DFT results

At the r²SCAN level, Zr₃Co₆Ga₂ (space group Im3̄m) shows a partial DOS of Zr 4d states at EF per eV and Zr atom of 0.78, a partial DOS of Co 3d states at EF per eV and Co atom of 0.95, a partial DOS of Ga 4s states at EF per eV and Ga atom of 0.011 and a partial DOS of Ga 4p states at EF per eV and Ga atom of 0.45. At the r²SCAN level, Mo₄Rh₃Pt₂ (space group C2/m) shows a partial DOS of Mo 4d states at EF per eV and Mo atom of 0.85, a partial DOS of Rh 4d states at EF per eV and Rh atom of 0.56 and a partial DOS of Pt 5d states at EF per eV and Pt atom of 0.35. According to r²SCAN, Sc₃NbAl₈ (space group R3m) has a partial DOS of Sc 3d states at EF per eV and Sc atom of 0.75, a partial DOS of Nb 4d states at EF per eV and Nb atom of 1.05 and a partial DOS of Al 3p states at EF per eV and Al atom of 0.11. According to r²SCAN, Ac₂CoSi₃ (space group Fmmm) has a partial DOS of Ac 6d states at EF per eV and Ac atom of 0.53, a partial DOS of Ac 5f states at EF per eV and Ac atom of 0.061, a partial DOS of Co 3d states at EF per eV and Co atom of 0.76 and a partial DOS of Si 3p states at EF per eV and Si atom of 0.13. According to r²SCAN, Sc₄Pd₃Ge (space group R3̄m) has a partial DOS of Sc 3d states at EF per eV and Sc atom of 0.78, a partial DOS of Pd 4d states at EF per eV and Pd atom of 0.19, a partial DOS of Ge 4s states at EF per eV and Ge atom of 0.016 and a partial DOS of Ge 4p states at EF per eV and Ge atom of 0.26. According to r²SCAN, Sr₂MgRh₄Bi₃ (space group P4̄m2) has a partial DOS of Sr 4d states at EF per eV and Sr atom of 0.45, a partial DOS of Rh 4d states at EF per eV and Rh atom of 0.70, a partial DOS of Bi 6s states at EF per eV and Bi atom of 0.026 and a partial DOS of Bi 6p states at EF per eV and Bi atom of 0.57. According to r²SCAN, Ti₄Zn₃In (space group P4/mmm) has a partial DOS of Ti 3d states at EF per eV and Ti atom of 0.55, a partial DOS of Zn 3d states at EF per eV and Zn atom of 0.011, a partial DOS of In 5s states at EF per eV and In atom of 0.006 and a partial DOS of In 5p states at EF per eV and In atom of 0.16. At the r²SCAN level, MgPd2In (space group P4/mmm) shows a partial DOS of Pd 4d states at EF per eV and Pd atom of 0.21, a partial DOS of In 5s states at EF per eV and In atom of 0.089 and a partial DOS of In 5p states at EF per eV and In atom of 0.45.